HgZnTe2 (Pmn21) was studied in r2SCAN+rVV10 shifted to the HSE06 gap, where its refractive index at long wavelengths equals 3.08, its electronic permittivity equals 9.51, its refractive index at 589 nm equals 3.58, its birefringence at long wavelengths equals 0.049, its birefringence at 589 nm equals 0.123 and its onset of direct absorption at 1 per μm equals 1.06 eV.

Ba3Ir4Sn4 (I-43m) was studied in r2SCAN meta-GGA, where its phonon energy below which half of the resistivity at 77 K lies equals 10 meV.

Within r2SCAN meta-GGA, tetragonal Hf₂Pt₂AlBi (#122) is found to have a volume of 21.0 Å³ per atom.

hexagonal LaYPd₄Sn₂ (#187) was studied in r2SCAN meta-GGA, where its mean Bader basin volume (La) equals 21.5 Å³, its mean Bader basin volume (Y) equals 15.1 Å³, its mean Bader basin volume (Pd) equals 21.5 Å³ and its mean Bader basin volume (Sn) equals 23.0 Å³.